First-principles data

compound; space group; theory; result
CdCu₂Zr; #225; r2SCAN; "energy above hull 2 meV/atom; cohesive energy 3.81 eV/atom; states at Fermi level 0.33 per eV per atom; unenhanced Sommerfeld coefficient 3.16 mJ/(mol K²); density 8.58 g/cm³"
Sc2Ir5ZnB2; P4/mbm; r2SCAN; "energy above hull 0.0 meV/atom; cohesive energy 6.60 eV/atom; states at Fermi level 0.30 per eV per atom; unenhanced Sommerfeld coefficient 7.2 mJ/(mol K²); density 14.24 g/cm³; formation energy with spin-orbit coupling -0.829 eV/atom"
Mn₂CeNa₃Se₆; #12; r2SCAN; "energy above hull 21 meV/atom; cohesive energy 3.72 eV/atom; states at Fermi level 0.34 per eV per atom; unenhanced Sommerfeld coefficient 9.5 mJ/(mol K²); density 4.69 g/cm³"
Tl2AgCuBr5; Cmc21; r2SCAN+U+rVV10; "energy above hull 26 meV/atom; states at Fermi level 0.54 per eV per atom; unenhanced Sommerfeld coefficient 11.34 mJ/(mol K²); density 6.55 g/cm³; formation energy with spin-orbit coupling -0.616 eV/atom"